EuInBS4 (space group P-42c) | r²SCAN+rVV10 (remark: the magnetic order is undecided) | total magnetization per formula unit 0.00 Bohr magnetons
Be₂TeSe (space group Pmn2₁) | r²SCAN+rVV10 | total magnetization per formula unit 0.00 Bohr magnetons
TiWP₂ (space group P6̄m2) | r²SCAN | total magnetization per formula unit 0.00 Bohr magnetons
Be₃Al₂P₄ (space group I4̄2m) | r²SCAN | total magnetization per formula unit 0.00 Bohr magnetons
Ag₃Cu₃Cd₃Sb₄S₁₂ (space group R3) | r²SCAN | total magnetization per formula unit 0.00 Bohr magnetons
ScTiAl₂O₆ (space group R3) | SCAN (remark: another spin order may be lower) | total magnetization per formula unit 1.0 Bohr magnetons
Cs2SiS3 (space group C2/m) | HSEsol | total magnetization per formula unit 0.00 Bohr magnetons
VReBr₆ (space group P4₂/m) | r²SCAN+U+rVV10 | total magnetization per formula unit 0.00 Bohr magnetons
half-Heusler CoMnSb | GGA-PBE | total magnetization per formula unit 3.0 Bohr magnetons
KNiO (space group I4/mmm) | r²SCAN | total magnetization per formula unit 1.00 Bohr magnetons
NaYI₄ (space group P2/m) | vdW-DF-cx | total magnetization per formula unit 0.00 Bohr magnetons
K₂NaInSb₂ (space group Cmce) | r²SCAN+rVV10 | total magnetization per formula unit 0.00 Bohr magnetons
TbPd₃PtCd₃ (space group R3̄m) | r²SCAN (remark: 4f moments left out) | total magnetization per formula unit 0.00 Bohr magnetons
potassium tetrafluoroargentate(II) (K₂AgF₄) (space group P2₁/c) | r²SCAN (remark: the magnetic order is undecided) | total magnetization per formula unit 1.00 Bohr magnetons
HgCd₄Te₅ (space group R3m) | r²SCAN+rVV10 | total magnetization per formula unit 0.00 Bohr magnetons
CoNiPt2 (space group P-1) | r²SCAN (remark: another spin order may be lower) | total magnetization per formula unit 3.66 Bohr magnetons
IrIn₄ (space group Cmmm) | r²SCAN | total magnetization per formula unit 0.00 Bohr magnetons
Nb₅Fe (space group P4/mmm) | GGA-PBEsol (remark: other calculations of this phase find no net moment) | total magnetization per formula unit 0.52 Bohr magnetons
Sc2MnRh3 (space group P-3m1) | DFT-LDA | total magnetization per formula unit 4.47 Bohr magnetons
Ca₁₈Ga₁₇BSe₁₈S₂₇ (space group P3m1) | vdW-DF-cx | total magnetization per formula unit 0.00 Bohr magnetons
Ba₂Mg₁₂Ge₇ (space group P6̄) | HSE | total magnetization per formula unit 0.00 Bohr magnetons
Co3Ag2Cu2 (space group I4mm) | HSE (remark: another spin order may be lower) | total magnetization per formula unit 5.96 Bohr magnetons
MnNiSi (space group Pnma) | r²SCAN+rVV10 | total magnetization per formula unit 3.0 Bohr magnetons
LiMnPO (space group Pmma) | HSE | total magnetization per formula unit 0.00 Bohr magnetons
potassium pentavanadate (K₃V₅O₁₄) (space group P31m) | r²SCAN+rVV10 | total magnetization per formula unit 0.00 Bohr magnetons
andalusite (Al₂SiO₅) | HSE | total magnetization per formula unit 0.00 Bohr magnetons
Y₂Ni₂O₇ (space group Fd3̄m) | HSEsol | total magnetization per formula unit 0.00 Bohr magnetons
MnNiCu₂ (space group I4̄m2) | r²SCAN | total magnetization per formula unit 4.35 Bohr magnetons
RbAu₂SbP₂ (space group C2/c) | r²SCAN+rVV10 | total magnetization per formula unit 0.00 Bohr magnetons
KAgS2 (space group P4/mbm) | HSEsol | total magnetization per formula unit 0.00 Bohr magnetons
CrMn2Pd (space group Fm-3m) | PBEsol+SOC (remark: doubtful: the cells may be in different spin or electronic states, so their differences needn't come from the stated change) | total magnetization per formula unit 9.79 Bohr magnetons
TaTc₂Si (space group Fm3̄m) | r²SCAN | total magnetization per formula unit 0.00 Bohr magnetons